r2SCAN meta-GGA run on FeAl6 in Cmcm finished: theoretical density = 3.52 g cm⁻³, energy relative to competing phases = 6 meV atom⁻¹, cohesive energy = 3.87 eV per atom, Fermi-level density of states = 0.33 per eV per atom [expt.: density 3.407 g/cm³ (X-ray)]
HSE06+SOC run on Ba5As2OS in Cmc2_1, holes finished: thermopower at room temperature for a doping level of 1e+18 cm⁻³ = 414 uV/K, thermopower at room temperature for a doping level of 1e+19 cm⁻³ = 223 uV/K, thermopower at room temperature for a doping level of 1e+20 cm⁻³ = 76 uV/K, thermopower at room temperature for a doping level of 1e+21 cm⁻³ = 18 uV/K